DFT results

According to PBEsol+DMFT at 600 K with J = 0 eV and a fixed double counting, Ti$_4$TaRe in C2/m (j: 0.0, double counting: fixed, bands: pbesol, kelvin: 600) has a magnetic-ion contribution to the states at the poorer edge of the DMFT gap (0 if there is no gap or a wide band sets it) of 0.00 %.

At the r2SCAN+DMFT at 600 K with a fixed double counting level, ZrTa$_2$C$_3$ in P-3m1 (double counting: fixed, bands: r2scan, kelvin: 600) shows a magnetic-ion contribution to the states at the poorer edge of the DMFT gap (0 if there is no gap or a wide band sets it) of 0.00 %.

According to r2SCAN+DMFT at 600 K with a fixed double counting, TaMn2Fe6 in Imm2 has a magnetic-ion contribution to the states at the poorer edge of the DMFT gap (0 if there is no gap or a wide band sets it) of 0.00 % and a mean persistent Mn moment (DMFT) of 3.36 Bohr magnetons.

At the r2SCAN+DMFT at 600 K with a fixed double counting level, Hf$_3$VPd$_4$Sn$_4$ in P-43m (double counting: fixed, bands: r2scan, kelvin: 600) shows a magnetic-ion contribution to the states at the poorer edge of the DMFT gap (0 if there is no gap or a wide band sets it) of 0.00 %.

At the r2SCAN+DMFT at 600 K with a fixed double counting level, Li$_5$Fe$_4$Co$_2$As$_6$ in Cmm2 (double counting: fixed, bands: r2scan, kelvin: 600) shows a magnetic-ion contribution to the states at the poorer edge of the DMFT gap (0 if there is no gap or a wide band sets it) of 0.00 %.

According to PBEsol+DMFT at 600 K with a fixed double counting, CrRu$_4$Ga$_2$Al in I4mm (double counting: fixed, kelvin: 600) has a magnetic-ion contribution to the states at the poorer edge of the DMFT gap (0 if there is no gap or a wide band sets it) of 0.00 %.

According to PBEsol+DMFT at 600 K with a fixed double counting, TiCoPd2 in P4mm (double counting: fixed, bands: pbesol, kelvin: 600) has a magnetic-ion contribution to the states at the poorer edge of the DMFT gap (0 if there is no gap or a wide band sets it) of 0.00 %.

According to r2SCAN+DMFT at 600 K with J = 0.5 eV and a fixed double counting, Sm2Mn2Co15 in R-3m (j: 0.5, double counting: fixed, bands: r2scan, kelvin: 600) (remark: 4f levels left out) has a magnetic-ion contribution to the states at the poorer edge of the DMFT gap (0 if there is no gap or a wide band sets it) of 0.00 %.

At the r2SCAN+DMFT at 600 K with a fixed double counting level, V$_2$Mn$_3$Ge in P6$_3$/mmc shows a magnetic-ion contribution to the states at the poorer edge of the DMFT gap (0 if there is no gap or a wide band sets it) of 0.00 %.

According to r2SCAN+DMFT at 600 K with a fixed double counting, Hf$_4$CoAg in P4/mmm has a magnetic-ion contribution to the states at the poorer edge of the DMFT gap (0 if there is no gap or a wide band sets it) of 0.00 %.

At the r2SCAN+DMFT at 600 K with a fixed double counting level, YCoGa$_3$Ge in I4mm shows a magnetic-ion contribution to the states at the poorer edge of the DMFT gap (0 if there is no gap or a wide band sets it) of 0.00 %.

At the PBEsol+DMFT at 600 K with a fixed double counting level, B20 MnSi in P213 shows a magnetic-ion contribution to the states at the poorer edge of the DMFT gap (0 if there is no gap or a wide band sets it) of 0.00 % and a mean persistent Mn moment (DMFT) of 0.81 Bohr magnetons.

According to PBEsol+DMFT at 600 K with a fixed double counting, NiPd$_2$Se in Cmcm (double counting: fixed, bands: pbesol, kelvin: 600) has a magnetic-ion contribution to the states at the poorer edge of the DMFT gap (0 if there is no gap or a wide band sets it) of 0.00 %.

At the r2SCAN+DMFT at 600 K with J = 0.35 eV and a fixed double counting level, CrAl3C3 in R3m (j: 0.35, double counting: fixed, bands: r2scan, kelvin: 600) shows a magnetic-ion contribution to the states at the poorer edge of the DMFT gap (0 if there is no gap or a wide band sets it) of 0.00 %.

According to r2SCAN+DMFT at 600 K with a fixed double counting, MoCrB$_4$ in R-3m (double counting: fixed, bands: r2scan, kelvin: 600) has a magnetic-ion contribution to the states at the poorer edge of the DMFT gap (0 if there is no gap or a wide band sets it) of 0.00 %.

At the r2SCAN+DMFT at 600 K level, Ba$_3$RhNb$_4$O$_{15}$ in P4/mbm (double counting: following, bands: r2scan, kelvin: 600) shows a magnetic-ion contribution to the states at the poorer edge of the DMFT gap (0 if there is no gap or a wide band sets it) of 0.00 %.

According to PBEsol+DMFT at 600 K with a fixed double counting, YFeRhGe2 in P4/nmm (double counting: fixed, bands: pbesol, kelvin: 600) has a magnetic-ion contribution to the states at the poorer edge of the DMFT gap (0 if there is no gap or a wide band sets it) of 0.00 %.

At the PBEsol+DMFT at 600 K with a fixed double counting level, CoPdS2 in C2 (double counting: fixed, bands: pbesol, kelvin: 600) shows a magnetic-ion contribution to the states at the poorer edge of the DMFT gap (0 if there is no gap or a wide band sets it) of 0.00 %.

According to r2SCAN+DMFT at 600 K, Al3MoO6 in Ia-3 (double counting: following, bands: r2scan, kelvin: 600) has a magnetic-ion contribution to the states at the poorer edge of the DMFT gap (0 if there is no gap or a wide band sets it) of 84 %.

At the r2SCAN+DMFT at 600 K with a fixed double counting level, CoRhPd$_2$ in P-6m2 (double counting: fixed, bands: r2scan, kelvin: 600) shows a magnetic-ion contribution to the states at the poorer edge of the DMFT gap (0 if there is no gap or a wide band sets it) of 0.00 %.

According to PBEsol+DMFT at 600 K with a fixed double counting, Mn$_3$Au in P4/mmm (double counting: fixed, kelvin: 600) has a magnetic-ion contribution to the states at the poorer edge of the DMFT gap (0 if there is no gap or a wide band sets it) of 0.00 % and a mean persistent Mn moment (DMFT) of 3.70 Bohr magnetons.

At the PBEsol+DMFT at 600 K with U = 5.9 eV and a fixed double counting level, VSn$_2$ in Fddd (u: 5.9, double counting: fixed, bands: pbesol, kelvin: 600) shows a magnetic-ion contribution to the states at the poorer edge of the DMFT gap (0 if there is no gap or a wide band sets it) of 0.00 %.

At the r2SCAN+DMFT at 600 K with a fixed double counting level, CuSbSe in Pmn2$_1$ shows a magnetic-ion contribution to the states at the poorer edge of the DMFT gap (0 if there is no gap or a wide band sets it) of 0.00 %.

According to r2SCAN+DMFT at 600 K with a fixed double counting, Mo$_2$CrB$_6$ in R-3m (double counting: fixed, bands: r2scan, kelvin: 600) has a magnetic-ion contribution to the states at the poorer edge of the DMFT gap (0 if there is no gap or a wide band sets it) of 0.00 %.

At the r2SCAN+DMFT at 600 K with a fixed double counting level, Mn$_2$Ga$_3$ in P4/m shows a magnetic-ion contribution to the states at the poorer edge of the DMFT gap (0 if there is no gap or a wide band sets it) of 0.00 % and a mean persistent Mn moment (DMFT) of 2.80 Bohr magnetons.